DFT results

crystal  symmetry  functional  result
AlNO₂Zn₂  No. 36  DFT-PBEsol  unit cell volume (24 atoms) 270.2 Å³
half-Heusler PtSbSc  -  DFT-PBE  volume of the conventional unit cell (Z = 4) 261.1 Å³
BS  No. 164  PET-MAD-S 1.6+D3(BJ) (machine-learned potential)  unit cell volume (4 atoms) 53.91 Å³; volume per atom 13.48 Å³
GaInPSb  No. 6  DFT-PBEsol  cell volume 430.8 Å³; number of formula units Z 4; volume per atom 26.92 Å³
intermetallic NiPt  No. 123  DFT (r2SCAN)  volume of the conventional unit cell (32 atoms) 420.2 Å³
Sr2VH2O2  I4/mmm  DFT (r2SCAN)  unit cell volume 205.4 Å³; number of formula units Z 2; volume per atom 14.67 Å³
zinc cadmium tin oxide Zn₅CdSnO₈  No. 71  SevenNet-l3i5 (machine-learned potential)  volume of the conventional unit cell (Z = 2) 351.9 Å³; volume per atom 11.73 Å³
UHfN2  R-3m  DFT (r2SCAN)  cell volume (hexagonal axes, Z = 3) 157.0 Å³; volume per atom 13.08 Å³
Co2Ni2GeSi3  Pm  DFT-PBEsol  cell volume 95.44 Å³; number of atoms in the cell 8; volume per atom 11.93 Å³
rubidium beryllium phosphide Rb₄BeP₂  No. 166  r²SCAN+rVV10  volume of the conventional unit cell (hexagonal axes) 743.2 Å³; number of atoms in the cell 21
mercury zinc telluride HgZn₃Te₄  No. 156  DFT-PBE  volume of the unit cell (8 atoms) 253.2 Å³; volume per atom 31.65 Å³
AsBiCo₂S₂  No. 4  hybrid DFT (HSE06)  conventional cell volume (Z = 2) 191.3 Å³; volume per atom 15.94 Å³